Simulation summary

Q: What does r2SCANh give for the barium bismuth selenide BaBiSe₃ (P2₁2₁2₁, no. 19)?
A: The cell volume is 1254 Å³, the number of formula units Z is 8 and the volume per atom is 31.35 Å³.

Task: estimate the DFT-PBEsol result for the niobium palladium phosphide NbPdP₈ (P-31c, no. 163).
Answer: cell volume (Z = 2) 310.4 Å³

Q: What does r2SCAN+rVV10 give for C₄H₁₄N₂O₇S₂Zn (P-1, no. 2)?
A: The cell volume is 517.8 Å³ and the number of atoms in the cell is 60.

Q: What does DFT-r2SCAN give for Ti₂AlSiGe (Imm2, no. 44)?
A: The cell volume (Z = 2) is 154.3 Å³.

Task: estimate the DFT-HSE06 result for B2 PdAl (Pm-3m).
Answer: cell volume (Z = 1) 28.43 Å³

Task: estimate the DFT-PBEsol result for the scandium tin oxide Sc₆Sn₂O (Fm-3m, no. 225).
Answer: cell volume 694.5 Å³ and number of atoms in the cell 36

Task: estimate the HISS result for Sn₂CdTeS₂ (Cmcm, no. 63).
Answer: cell volume 641.9 Å³, number of atoms in the cell 24 and volume per atom 26.75 Å³

Q: What does DFT-PBEsol give for the potassium beryllium fluoride K₃BeF₅ (I4/mcm, no. 140)?
A: The cell volume (Z = 4) is 541.1 Å³ and the volume per atom is 15.03 Å³.

Task: estimate the DFT-PBEsol result for Ta2Nb3C5 (R-3m).
Answer: cell volume (hexagonal axes, 30 atoms) 329.7 Å³

Task: estimate the PBE+D3(BJ) result for GaAl2PN4 (Pmm2).
Answer: cell volume (Z = 1) 99.87 Å³

Task: estimate the r2SCANh result for La₈Ta₆SiTeO₃₂ (P1, no. 1).
Answer: cell volume (48 atoms) 637.9 Å³

Q: What does MACE-MPA-0 (machine-learned potential) give for intermetallic Ta₂Fe₃Co (P6₃/mmc, no. 194)?
A: The cell volume is 156.5 Å³ and the number of atoms in the cell is 12.

Task: estimate the r2SCAN+U result for K2UF6 (P-62m).
Answer: cell volume 137.9 Å³ and number of formula units Z 1

Task: estimate the r2SCAN+rVV10 result for CCl₂F₃I (Cmce, no. 64).
Answer: cell volume (Z = 8) 1141 Å³

Q: What does SevenNet-l3i5 (machine-learned potential) give for intermetallic Y₂CoZn₄Pb₄ (Pmm2, no. 25)?
A: The cell volume (11 atoms) is 248.3 Å³.

Q: What does DFT-r2SCAN give for the sodium gallium telluride NaGaTe₂ (P-4m2, no. 115)?
A: The cell volume is 136.5 Å³ and the number of atoms in the cell is 4.

Q: What does DFT (LDA) give for intermetallic TaRhPtPd (I-4m2, no. 119)?
A: The cell volume (Z = 2) is 117.1 Å³.

Task: estimate the r2SCAN+rVV10 result for the rubidium strontium hafnium oxide Rb₂SrHfO₄ (P2/c, no. 13).
Answer: cell volume (16 atoms) 269.6 Å³ and volume per atom 16.85 Å³

Q: What does DFT-PBE give for NbGaBi (Cc)?
A: The cell volume (Z = 8) is 530.0 Å³.

Task: estimate the EAM (force field) result for Pt3CuNiAl3 (I4mm) (remark: doubtful: it relaxed to a cell whose proportions differ from the given one's by over 8%).
Answer: cell volume 457.0 Å³, number of atoms in the cell 32 and volume per atom 14.28 Å³

Task: estimate the r2SCAN+D3(BJ) result for the hafnium zirconium oxide HfZr₅O₆ (P-62m, no. 189).
Answer: cell volume 152.3 Å³, number of atoms in the cell 12 and volume per atom 12.69 Å³

Q: What does r2SCAN+rVV10 give for the sodium calcium scandium chloride NaCaScCl₆ (P-31c, no. 163)?
A: The cell volume (Z = 2) is 460.1 Å³.

Q: What does DFT-PBEsol give for FeB-type TiSi (Pnma)?
A: The cell volume is 116.0 Å³ and the number of formula units Z is 4.

Q: What does DFT-r2SCAN give for the potassium antimonide KSb (P2₁/c, no. 14)?
A: The cell volume is 615.2 Å³ and the number of formula units Z is 8.